First-principles data

Within HSE06, AlCuAg2Te4 (I-4, No. 82) is found to have a computed energy gap of 0.0 eV. alpha-Na2CO3 ((0001) plane strained biaxially by -1%) was studied in HSE06, where its computed energy gap equals 5.0 eV. Nb10Ta (C2/m, No. 12) (under 5 GPa pressure) was studied in r2SCAN, where its computed energy gap equals 0.0 eV. CdMgBeSSe2 (Pmm2, No. 25) (superlattice with 1/1 periodicity) was studied in LDA, where its computed energy gap equals 1.5 eV. Within r2SCAN, NaBO2 (I-42d) is found to have a computed energy gap of 7.1 eV. Within HSE06, CaPuB2O6 (R-3, No. 148) is found to have a computed energy gap of 3.3 eV. Within HSE06, HgPbLi2Br6 (R3, No. 146) is found to have a computed energy gap of 3.0 eV. Fe5Zr (F-43m, No. 216) (under 5 GPa pressure) was studied in optB88-vdW, where its computed energy gap equals 0.0 eV. Co6Si2B (P-62m) was studied in r2SCAN, where its computed energy gap equals 0.0 eV. Within HSE06, γ-NH4Br (P4/nmm, No. 129) is found to have a computed energy gap of 5.6 eV. Within r2SCAN, SnCuNiRh (F-43m, No. 216) (using the RhNiCuGa cell parameters) is found to have a computed energy gap of 0.0 eV. Al3PdZr2 (R-3m, No. 166) was studied in HSE06, where its computed energy gap equals 0.0 eV. Within mTASK, HgAg2Cl2Br2 (C2, No. 5) (shear strain of +2.25% between the [001] and [010] directions) is found to have a computed energy gap of 2.4 eV. the OsK2O2Cl4(101) surface (I4/mmm, No. 139) (16.3-Å-thick slab) was studied in HSE06 (remark: doubtful: the cells may differ in a second way, such as a distortion that only some of them made, so their differences needn't come from the stated change), where its computed energy gap equals 3.3 eV. Rh2Ba6PBr3 (C2/m, No. 12) was studied in HSE06, where its computed energy gap equals 1.2 eV. Ir3Mn2Ge (P-3m1, No. 164) (under 6 GPa pressure) was studied in MS-PBEl, where its computed energy gap equals 0.0 eV. Within PBEsol, delta′-NbN ((11-20) plane strained biaxially by +0.5%) is found to have a computed energy gap of 0.0 eV. In experiments on unstrained NbN (phase not stated), the band gap is 0 eV (a metal, no gap). Within MS1, Ti3MoSi4C8 (R3m) (at 6 GPa) is found to have a computed energy gap of 0.0 eV. Within HSE06, Cu3LaO4 (Pm-3n, No. 223) is found to have a computed energy gap of 0.0 eV. Within r2SCAN, NpPbBO6 (C2, No. 5) is found to have a computed energy gap of 0.8 eV. Within HSE06, Pt2Y2S7 (Fd-3m, No. 227) is found to have a computed energy gap of 1.1 eV. C4H4IN3 (Cmce) was studied in HSE06, where its computed energy gap equals 3.6 eV. PaLiO3 (R-3, No. 148) was studied in HSE06, where its computed energy gap equals 5.0 eV. Within HSE06, NbF4 (I4/mmm, No. 139) is found to have a computed energy gap of 2.5 eV.